DFT results

calcia [Pm-3m]; PBE0, of the electrons alone, at long wavelengths; birefringence 0.000; refractive index 1.958; vs lab value: CaO (cubic, Fm-3m): refractive index 1.8396 (single crystal, at 589 nm, 298 K)
PdPt2Ge4 [R-3m], (11-20) face, slab thickness = 6.0 Å; r2SCAN+SOC; calculated band gap 0.00 eV
SnIn3Pt4Y2 [P-4m2]; r²SCAN; interband ε2 (0.5 eV) 71; interband ε2 (0.75 eV) 45; interband ε2 (1 eV) 36; interband ε2 (1.25 eV) 30; interband ε2 (1.5 eV) 26; interband ε2 (2 eV) 14
Mn3Na2Cl8 [R-3m], up-up-down spin configuration; PBEsol+SOC; largest spin moment on one atom 4.412 μB; largest orbital moment on one atom, in size 0.003 μB; energy relative to the parallel start -13.72 meV per Mn atom
Ni10SrP6 [Cmce]; r²SCAN; energy of formation -0.67 eV/atom
Bi2Y3S [P-3m1]; r2SCAN+rVV10; permittivity at 633 nm (ε1) 7.8; permittivity at 633 nm (ε2) 11
SrCa5O6 [C2/m], -0.5% biaxial strain in the (001) plane; PBEsol; lowest optical phonon at the zone centre (negative if imaginary) 152.7 cm⁻¹; mean electronic relative permittivity 3.868; long-wavelength refractive index (mean over directions) 1.967
I-42d MgGeP2(110) on F-43m AlP(110); HSE06 (remark: not checked against measurements); valence offset (film less substrate) 0.21 eV; conduction offset (film less substrate) 0.04 eV
Zn2TlK2F7 [I4/mmm]; r²SCAN; electrons per atom (filled shells, Zn 3d) 10; band centre from the valence band top (filled shells, Zn 3d) -3.72 eV; electrons per atom (filled shells, F 2p) 5.8; band centre from the valence band top (filled shells, F 2p) -2.89 eV
PdCs2O2 [I4/mmm]; r2SCAN+rVV10; energy of formation -1.04 eV/atom
CsRbNpS3 [C2/c]; r2SCAN+rVV10; electron density of states mass 7.0 m_e; effective density of conduction states at 300 K 4.6e+20 per cm³; distance to the next conduction band of its spin 0.05 eV; distance to the conduction bottom of the other spin 1.14 eV; hole mass 6.1 m_e; hole density of states mass 5.3 m_e
Rh4Sb3As [Pm]; HSE06; calculated band gap with spin-orbit coupling 0.00 eV
Bi7Ba10Sb3O30 [P-1], fluorine at the oxygen position, 2i site at (0.37, 0.57, 0.12), under the growth conditions most favorable for the defect; r2SCAN with HSE06 band edges (remark: further charges may be stable); formation energy with Fermi level in mid gap 0.94 eV
Cu2CeK2Se4 [C2/m]; r2SCAN+rVV10; mean electron mass 25.00 m_e
monoclinic HfO2 [P21/c], O vacancy, site 4e at 0.43 0.17 0.66; HSE06 (remark: further charges may be stable); zero phonon line (hole capture at charge +1) 3.70 eV; relaxation energy (hole capture at charge +1) 1.30 eV; mean phonon energy (hole capture at charge +1) 49 meV; lower bound on the Huang Rhys factor (hole capture at charge +1) 26.5; classical barrier to nonradiative capture (hole capture at charge +1) 1.10 eV; emission peak if radiative (hole capture at charge +1) 2.39 eV
AcAs [Fm-3m]; r²SCAN; lattice thermal conductivity along a at 300 K by the Boltzmann equation in r2SCAN 10.10 W/(m K); lattice thermal conductivity along b at 300 K by the Boltzmann equation in r2SCAN 10.10 W/(m K); lattice thermal conductivity along c at 300 K by the Boltzmann equation in r2SCAN 10.10 W/(m K); free path beyond which half of the heat is carried at 300 K by the Boltzmann equation in r2SCAN 49.1 nm; mean lattice thermal conductivity with one isotope of each element at 300 K by the Boltzmann equation in r2SCAN 10.10 W/(m K); share of the heat-carrying phonons' scattering that is by four-phonon collisions at 300 K by the Boltzmann equation in r2SCAN 11.9 %